Q: What does PBEsol give for Ge_{i}^0 in GeSbTi (space group P4/nmm, #129) (24-atom cell)?
A: The max. displacement of host atoms is 0.545 Å.

Q: What does PBE give for O_{i}^0 in Mn5O8 (space group C2/m, #12) (26-atom cell) (remark: doubtful: this method may have relaxed the cell to another structure than the given one)?
A: The max. displacement of host atoms is 0.814 Å.

Task: estimate the PBE result for C_{i}^0 in Al2NbRu4Ti (space group R-3m, #166) (32-atom cell).
Answer: max. displacement of host atoms 0.413 Å

Q: What does PBEsol give for Mg_{i}^0 in MgO6Ta2 (space group Pmn21, #31) (36-atom cell)?
A: The max. displacement of host atoms is 0.244 Å.

Task: estimate the PBEsol result for Li_{i}^0 in As2MgSi (space group R-3m, #166) (52-atom cell).
Answer: max. displacement of host atoms 0.312 Å

Q: What does PBEsol give for Br_{i}^0 in BrClH2Sr2 (space group P4mm, #99) (24-atom cell)?
A: The max. displacement of host atoms is 2.824 Å.

Q: What does PBE+D3(BJ) give for a neutral N vacancy (site 2 of 3) in AlB5N3P3 (space group Cm) (36-atom cell)?
A: The max. displacement of host atoms is 0.670 Å.

Task: estimate the PBEsol result for N_{i}^0 in ordered Ge1.5Si1.5N4 (space group R3, #146) (28-atom cell).
Answer: max. displacement of host atoms 0.715 Å

Q: What does PBE give for Tl_{i}^0 in C2TlV (space group R3m, #160) (28-atom cell)?
A: The max. displacement of host atoms is 1.813 Å.